DFT (r2SCAN) gives cubic HfS₂ in No. 227 (at a temperature of 300 K) a cubic forces at classical thermal displacements percent of harmonic of 17, a four phonon percent of heat carrying phonons scattering of 6 and a tunnelling percent of conductivity of 6.

r2SCAN+U gives tetragonal FeVAsO₆ in No. 102 (at a temperature of 300 K) a cubic forces at classical thermal displacements percent of harmonic of 12, a four phonon percent of heat carrying phonons scattering of 5 and a tunnelling percent of conductivity of 5.

DFT (r2SCAN) gives orthorhombic CuCrGeS₄ in No. 74 (at a temperature of 300 K) a cubic forces at classical thermal displacements percent of harmonic of 17, a four phonon percent of heat carrying phonons scattering of 7 and a tunnelling percent of conductivity of 2.

DFT (r2SCAN) predicts that tetragonal Ti₃Pt₄Sb₄ in No. 121 (at a temperature of 600 K) has a cubic forces at classical thermal displacements percent of harmonic of 21, a four phonon percent of heat carrying phonons scattering of 7 and a tunnelling percent of conductivity of 2.